First-principles data

formula	symmetry	functional	result
BaSrCu2S2F2	P4mm	DFT-r2SCAN	electron DOS mass mde 0.82 mₑ; CB effective density of states at 300 K 1.9e+19 per cm³; ΔE to next CB 0.07 eV; mh 1.4 mₑ; density of states effective mass of holes 4.3 mₑ; NV (300 K) 2.3e+20 per cm³
YCuSnTeSe2	Cmcm	r2SCAN+rVV10	electron DOS mass mde 1.0 mₑ; CB effective density of states at 300 K 2.5e+19 per cm³; ΔE to next CB 0.26 eV; mh 0.48 mₑ; density of states effective mass of holes 0.66 mₑ; NV (300 K) 1.3e+19 per cm³
OsCs2O5	Fmm2	r2SCAN+rVV10	electron DOS mass mde 4.4 mₑ; CB effective density of states at 300 K 2.3e+20 per cm³; ΔE to next CB 0.03 eV; mh 12 mₑ; density of states effective mass of holes 8.0 mₑ; NV (300 K) 5.7e+20 per cm³
ZnYB5O10	P2_1/c	DFT-r2SCAN	electron DOS mass mde 0.72 mₑ; CB effective density of states at 300 K 1.5e+19 per cm³; ΔE to next CB 0.72 eV; mh 9.2 mₑ; density of states effective mass of holes 15 mₑ; NV (300 K) 1.4e+21 per cm³
TaCu3Se2S2	Cmm2	DFT-r2SCAN	electron DOS mass mde 2.1 mₑ; CB effective density of states at 300 K 7.7e+19 per cm³; ΔE to next CB 0.46 eV; mh 0.91 mₑ; density of states effective mass of holes 1.2 mₑ; NV (300 K) 3.5e+19 per cm³
Ca3RhC3N3	P6_3/m	DFT-r2SCAN	electron DOS mass mde 0.85 mₑ; CB effective density of states at 300 K 2e+19 per cm³; ΔE to next CB 0.82 eV; mh 3.1 mₑ; density of states effective mass of holes 11 mₑ; NV (300 K) 9.1e+20 per cm³
UPb3Tl2S6	C2/m	r2SCAN+rVV10	electron DOS mass mde 2.9 mₑ; CB effective density of states at 300 K 1.2e+20 per cm³; splitting between the lowest CB and the next like-spin CB 0.00 eV; mh 22 mₑ; density of states effective mass of holes 17 mₑ; NV (300 K) 1.7e+21 per cm³
CuLa4O7	C2/m	DFT-r2SCAN	electron DOS mass mde 4.3 mₑ; CB effective density of states at 300 K 2.2e+20 per cm³; splitting between the lowest CB and the next like-spin CB 1.84 eV; mh 0.73 mₑ; density of states effective mass of holes 2.7 mₑ; NV (300 K) 1.1e+20 per cm³
NiMg2O3	C2/m	r2SCAN+U	electron DOS mass mde 12 mₑ; CB effective density of states at 300 K 1.1e+21 per cm³; splitting between the lowest CB and the next like-spin CB 0.00 eV; mh 5.2 mₑ; density of states effective mass of holes 8.7 mₑ; NV (300 K) 6.5e+20 per cm³
SrSe	R3m	r2SCAN+rVV10	electron DOS mass mde 1.3 mₑ; CB effective density of states at 300 K 3.8e+19 per cm³; ΔE to next CB 1.66 eV; mh 0.60 mₑ; density of states effective mass of holes 1.2 mₑ; NV (300 K) 3.2e+19 per cm³
Ti3CaO7	Pnma	DFT-r2SCAN	electron DOS mass mde 3.7 mₑ; CB effective density of states at 300 K 1.8e+20 per cm³; ΔE to next CB 0.00 eV; mh 4.7 mₑ; density of states effective mass of holes 7.2 mₑ; NV (300 K) 4.8e+20 per cm³
C17H19Co	P2_1	r2SCAN+rVV10	electron DOS mass mde 9.6 mₑ; CB effective density of states at 300 K 7.5e+20 per cm³; ΔE to next CB 0.00 eV; density of states effective mass of holes 26 mₑ; NV (300 K) 3.3e+21 per cm³; energy separation between the two highest valence bands 0.00 eV
Bi3KO4I2	Amm2	DFT-r2SCAN	electron DOS mass mde 0.75 mₑ; CB effective density of states at 300 K 1.6e+19 per cm³; ΔE to next CB 0.53 eV; mh 1.1 mₑ; density of states effective mass of holes 2.8 mₑ; NV (300 K) 1.2e+20 per cm³
BaCa3Se4	P63/mmc	r2SCAN+rVV10	electron DOS mass mde 1.3 mₑ; CB effective density of states at 300 K 3.7e+19 per cm³; ΔE to next CB 0.00 eV; mh 0.54 mₑ; density of states effective mass of holes 0.63 mₑ; NV (300 K) 1.3e+19 per cm³
AlYSr2Te5	Cmc2_1	r2SCAN+rVV10	electron DOS mass mde 0.59 mₑ; CB effective density of states at 300 K 1.1e+19 per cm³; ΔE to next CB 0.08 eV; mh 0.76 mₑ; density of states effective mass of holes 1.0 mₑ; NV (300 K) 2.7e+19 per cm³
BaSrPdO3	C2/m	DFT-r2SCAN	electron DOS mass mde 1.9 mₑ; CB effective density of states at 300 K 6.4e+19 per cm³; ΔE to next CB 0.07 eV; mh 2.3 mₑ; density of states effective mass of holes 4.6 mₑ; NV (300 K) 2.5e+20 per cm³
C30H38O6	P-1	r2SCAN+rVV10	electron DOS mass mde 5.4 mₑ; CB effective density of states at 300 K 3.2e+20 per cm³; ΔE to next CB 1.23 eV; mh 4.8 mₑ; density of states effective mass of holes 7.6 mₑ; NV (300 K) 5.2e+20 per cm³
AgLi2AsSe4	I-4	r2SCAN+rVV10	electron DOS mass mde 1.8 mₑ; CB effective density of states at 300 K 6e+19 per cm³; ΔE to next CB 2.05 eV; mh 1.3 mₑ; density of states effective mass of holes 3.3 mₑ; NV (300 K) 1.5e+20 per cm³
CrV2(PO4)3	C2/c	r2SCAN+U	electron DOS mass mde 13 mₑ; CB effective density of states at 300 K 1.2e+21 per cm³; splitting between the lowest CB and the next like-spin CB 0.08 eV; mh 18 mₑ; density of states effective mass of holes 15 mₑ; NV (300 K) 1.4e+21 per cm³
C22H26O6S	Amm2	r2SCAN+rVV10	electron DOS mass mde 4.6 mₑ; CB effective density of states at 300 K 2.5e+20 per cm³; ΔE to next CB 0.62 eV; mh 4.8 mₑ; density of states effective mass of holes 7.1 mₑ; NV (300 K) 4.8e+20 per cm³
MgIn2IrO6	R3	DFT-r2SCAN	electron DOS mass mde 9.5 mₑ; CB effective density of states at 300 K 7.4e+20 per cm³; splitting between the lowest CB and the next like-spin CB 1.01 eV; mh 2.9 mₑ; density of states effective mass of holes 4.4 mₑ; NV (300 K) 2.3e+20 per cm³
Na3Cd2TcO6	C2/m	DFT-r2SCAN	electron DOS mass mde 7.7 mₑ; CB effective density of states at 300 K 5.4e+20 per cm³; splitting between the lowest CB and the next like-spin CB 0.79 eV; mh 4.1 mₑ; density of states effective mass of holes 8.1 mₑ; NV (300 K) 5.8e+20 per cm³
Ba3Pb2B3O9Cl	C222_1	DFT-r2SCAN	electron DOS mass mde 2.6 mₑ; CB effective density of states at 300 K 1.1e+20 per cm³; ΔE to next CB 0.16 eV; mh 1.2 mₑ; density of states effective mass of holes 1.1 mₑ; NV (300 K) 3.1e+19 per cm³
Ti6Ca2O11N2	Cm	DFT-r2SCAN	electron DOS mass mde 2.8 mₑ; CB effective density of states at 300 K 1.2e+20 per cm³; ΔE to next CB 0.35 eV; mh 17 mₑ; density of states effective mass of holes 18 mₑ; NV (300 K) 1.8e+21 per cm³
RuFeHfSi	F-43m	DFT-r2SCAN	electron DOS mass mde 6.0 mₑ; CB effective density of states at 300 K 3.7e+20 per cm³; ΔE to next CB 0.00 eV; mh 0.32 mₑ; density of states effective mass of holes 0.65 mₑ; NV (300 K) 1.3e+19 per cm³
NaTl3Se2O6	P-3m1	DFT-r2SCAN	electron DOS mass mde 2.6 mₑ; CB effective density of states at 300 K 1e+20 per cm³; ΔE to next CB 0.12 eV; mh 1.9 mₑ; density of states effective mass of holes 5.7 mₑ; NV (300 K) 3.4e+20 per cm³
ZnLi3Na3F8	R-3m	DFT-r2SCAN	electron DOS mass mde 0.64 mₑ; CB effective density of states at 300 K 1.3e+19 per cm³; ΔE to next CB 3.72 eV; mh 8.2 mₑ; density of states effective mass of holes 23 mₑ; NV (300 K) 2.8e+21 per cm³
sidorenkite (sodium manganese carbonophosphate)	-	r2SCAN+U	electron DOS mass mde 0.57 mₑ; CB effective density of states at 300 K 1.1e+19 per cm³; splitting between the lowest CB and the next like-spin CB 1.17 eV; density of states effective mass of holes 17 mₑ; NV (300 K) 1.8e+21 per cm³; valence-band separation Ev1 − Ev2 within the VBM spin channel 0.08 eV
PaAuCsTe3	Cmcm	r2SCAN+rVV10	electron DOS mass mde 11 mₑ; CB effective density of states at 300 K 8.9e+20 per cm³; splitting between the lowest CB and the next like-spin CB 0.00 eV; density of states effective mass of holes 23 mₑ; NV (300 K) 2.8e+21 per cm³; valence-band separation Ev1 − Ev2 within the VBM spin channel 0.00 eV
Ba2Zn2P3	C2/m	r2SCAN+rVV10	electron DOS mass mde 1.0 mₑ; CB effective density of states at 300 K 2.5e+19 per cm³; ΔE to next CB 0.18 eV; mh 0.56 mₑ; density of states effective mass of holes 1.5 mₑ; NV (300 K) 4.5e+19 per cm³
Be4TeO7	F-43m	DFT-r2SCAN	electron DOS mass mde 0.34 mₑ; CB effective density of states at 300 K 5e+18 per cm³; mh 2.6 mₑ; density of states effective mass of holes 6.2 mₑ; NV (300 K) 3.9e+20 per cm³; energy separation between the two highest valence bands 0.00 eV
CsDyGeI6	P312	r2SCAN+rVV10	electron DOS mass mde 4.6 mₑ; CB effective density of states at 300 K 2.5e+20 per cm³; ΔE to next CB 0.09 eV; mh 12 mₑ; density of states effective mass of holes 17 mₑ; NV (300 K) 1.7e+21 per cm³